Simulation summary

| Compound | Space group | Case | Method | Result |
|---|---|---|---|---|
| Ag1 O4 V1 Zn1 | I-4, tetragonal | -0.8% biaxial strain in the (100) plane | GGA-PBEsol | lowest optical-branch frequency at the BZ center (negative for an imaginary mode) 58.42 cm^-1 |
| Ba2 O1 P2 Sr2 | I4/mmm, tetragonal | - | HSE06 | lowest optical-branch frequency at the BZ center (negative for an imaginary mode) 55.56 cm^-1 |
| LiMgCuSn | F-43m | - | HISS | lowest optical-branch frequency at the BZ center (negative for an imaginary mode) 129.7 cm^-1 |
| K2 Pt1 Se2 | Cmc21, orthorhombic | - | GGA-PBEsol | lowest optical-branch frequency at the BZ center (negative for an imaginary mode) 16.68 cm^-1; mean electronic dielectric constant ε_∞ 6.059; static refractive index n(0) averaged over directions 2.462 |
| B2 C2 Sr1 | I4/mcm, tetragonal | - | r²SCAN | lowest optical-branch frequency at the BZ center (negative for an imaginary mode) 146.3 cm^-1; linear thermal expansion coefficient perpendicular to the c axis at 300 K 0.489 ppm/K; linear thermal expansion coefficient parallel to the c axis at 300 K 17.30 ppm/K |
| zinc-blende aluminum nitride | - | +3.6% shear strain between [001] and [110] | AM05 | lowest optical-branch frequency at the BZ center (negative for an imaginary mode) 638.5 cm^-1 |
| Mn4 S3 Se1 | Cm, monoclinic | on the lattice of Cd4S3Se | GGA-PBEsol | lowest optical-branch frequency at the BZ center (negative for an imaginary mode) 64.36 cm^-1 |
| Ga2 Na2 O1 Se3 | C2, monoclinic | - | HISS | lowest optical-branch frequency at the BZ center (negative for an imaginary mode) 65.86 cm^-1 |